First-principles data

[DFT (r2SCAN)] perovskite NaSbO3 (space group Pnma), at 300 K: frequency at which the normalised accumulated lattice thermal conductivity reaches 50% = 89 1/cm, frequency at which the normalised accumulated lattice thermal conductivity reaches 90% = 266 1/cm
[DFT (r2SCAN)] Ti₂W₃Si₄ (space group P2₁/c): zz component of the Ti electric-field-gradient tensor in its principal axis system = 1.14 ×10²¹ V/m², quadrupole asymmetry parameter for titanium = 0.30, abs(C_Q) for Ti = 6.81 MHz, highest-frequency Ti NQR line = 1.45 MHz
[OFR2] Au6In (space group R-3), at 5 GPa: mean density of states in a window of roughly ±0.2 eV centred on E_F = 0.319 states/eV per atom
[DFT (r2SCAN)] LaY₂Ni₉ (space group R3̄m): net magnetic moment μ = 0.14 Bohr magnetons per atom
[r2SCAN with HSE06 band edges] InP (110) with an YAs overlayer (remark: this method failed a lab check: a barrier's change between two contacts on one III–V crystal; this method failed a lab check: a barrier's change between two nitrides or other such compounds on Si or Ge): Schottky barrier Φ_n = 0.43 eV, Schottky barrier Φ_p = 0.91 eV
[PET-OMat-S (machine-learned potential)] AgZnBi (space group C2/m), under biaxial strain of +1.2% in the (010) plane: total energy per atom referenced to zero strain = 1.167 meV per atom, average in-plane stress (tensile positive) = 0.647 GPa
[HSE06+D3(BJ)] silicon diselenide (SiSe₂) (space group I4̄2d): computed minimum vertical band gap = 3.042 eV
[DFT (r2SCAN)] ZnSnAsP (space group R3m): bulk-to-shear modulus ratio = 1.72, longitudinal acoustic velocity = 4.69 km s⁻¹, shear wave velocity = 2.68 km s⁻¹, average elastic wave velocity v_m = 2.98 km s⁻¹, θ_D = 308 K, minimum lattice thermal conductivity κ_min = 0.67 W/(m K)
[r2SCAN+rVV10] SnGeTe₃ (space group P3̄1m), under biaxial strain of -1% in the (0001) plane: cell volume per atom = 31.5 A^3/atom
[PET-OMAD-S (machine-learned potential)] Sc₃Cu(010) surface (space group Immm), 4.8 Å thick film: surface formation energy = 1.05 J/m^2
[r2SCAN with HSE06 band edges] high-temperature monoclinic bismuth(III) phosphate, O interstitial, at the chemical potential limit most favorable to the defect (remark: further charges may be stable): midgap formation energy = 2.53 eV
[DFT (r2SCAN)] rhombohedral aluminum trifluoride: ρ_calc = 3.25 g/cm^3, energy relative to competing phases = -3852 meV per atom, cohesive energy per atom = 5.42 eV atom⁻¹ [experiment: density = 3.1 g/cm³ (trigonal), cohesive energy = 2067.5 kJ/mol (298 K, standard enthalpy of atomisation)]
[DFT (r2SCAN)] CdIn₂GeAs₄ (space group I4̄2m): cell volume per atom = 26.9 A^3/atom
[r2SCAN+rVV10 and r2SCAN] Pb₉(ClO₄)₂F₁₆ (space group R3̄): Frohlich coupling strength for holes = 23.3, average LO phonon energy = 36 meV
[r2SCAN+rVV10] La3Mg2Bi6 (space group C2/m): Fermi-level DOS projected onto La 5d orbitals (per eV per La atom) = 0.12, Fermi-level DOS projected onto La 4f orbitals (per eV per La atom) = 0.037, Fermi-level DOS projected onto Bi 6s orbitals (per eV per Bi atom) = 0.014, Fermi-level DOS projected onto Bi 6p orbitals (per eV per Bi atom) = 0.13
[HSE06 + spin-orbit coupling] Li6O(PO4)Br (space group F-43m), holes (remark: The holes are so heavy that they may hop rather than move in bands, which the calculation assumes): S at carrier concentration 1e+18 cm⁻³ and T = 300 K = 852 uV/K, S at carrier concentration 1e+19 cm⁻³ and T = 300 K = 654 uV/K, S at carrier concentration 1e+20 cm⁻³ and T = 300 K = 456 uV/K, S at carrier concentration 1e+21 cm⁻³ and T = 300 K = 258 uV/K